DFT results

F in R-3m, at 4 GPa | r²SCAN+D3(BJ) (remark: doubtful: two programs disagree under rVV10) | effective mass of electrons 1.28 m_e